Calculated properties

Br8 Na2 Pb1 U1 (No. 10) by r²SCAN+U → magnetic moment 2.00 μB/formula unit
Ca4 H1 I1 N2 (No. 166) by r²SCAN+rVV10 → magnetic moment per formula unit 0.00 μB
Nb1 S1 (No. 187) by DFT (PBE) → magnetic moment 0.00 μB/formula unit
Fe1 Ni1 Pt2 (No. 187) by DFT (PBEsol) (remark: another spin order may be lower) → M_tot 4.12 μB per formula unit
Fe1 Rh1 Sc2 (No. 123) by r2SCAN meta-GGA → magnetic moment 1.5 μB per formula unit
Ni1 Sc1 Si1 (No. 62) by r2SCAN meta-GGA → magnetic moment 0.00 μB/formula unit
O3 Se5 W2 (No. 9) by r²SCAN+rVV10 → total magnetic moment per formula unit 0.00 μB
Ag1 Co2 Cu1 (No. 160) by HSE06 hybrid DFT (remark: another spin order may be lower) → total spin moment 3.91 μB/formula unit
Eu2Co14Al3 (R-3m) by PBE+U (remark: another spin order may be lower) → total spin moment 3.86 μB/formula unit
full-Heusler Co2HfGa by r2SCAN meta-GGA → magnetic moment 0.00 μB per formula unit
1T-VSe2 (P-3m1) by rev-vdW-DF2 → magnetic moment 0.58 μB/formula unit
Mo2CH (I41/amd) by r2SCAN meta-GGA → net moment 0.00 μB/formula unit
Sb1 Te1 U1 (No. 129) by r2SCAN meta-GGA → magnetic moment 2.80 μB/formula unit
Cs1 Mn2 P2 (No. 139) by DFT (PBEsol) (remark: doubtful: the run may have ended in a false, metastable or unconverged electronic or spin state; other calculations of this phase find no net moment) → M_tot 3.57 μB per formula unit
Sc2InGa (P4/mmm) by r2SCAN meta-GGA → magnetic moment 0.00 μB per formula unit
Co1 Ni1 Ru1 (No. 11) by r²SCAN+rVV10 (remark: another spin order may be lower) → magnetic moment per formula unit 2.71 μB
Ge3 La1 Ti1 (No. 194) by r2SCAN meta-GGA → total spin moment per formula unit 0.00 μB
CeTeH (P63/mmc) by DFT-LDA (remark: another spin order may be lower) → net moment 1.00 μB/formula unit
Hf1 O2 (No. 148) by r2SCAN meta-GGA → total spin moment per formula unit 0.00 μB
Cl1 H2 Y1 (No. 63) by r²SCAN+rVV10 → magnetic moment 0.00 μB/formula unit
Zr2WN4 (Pmmn) by r2SCAN meta-GGA → total magnetic moment 0.00 μB/formula unit
Al4 Cu1 Mn3 (No. 47) by r²SCAN+SOC (remark: other calculations of this phase find no net moment) → magnetic moment 8.33 μB per formula unit
In3 N4 Zn3 (No. 160) by r2SCAN meta-GGA → magnetic moment 0.00 μB/formula unit
bixbyite Al2O3 by HSE06 hybrid DFT → net magnetic moment 0.00 μB/formula unit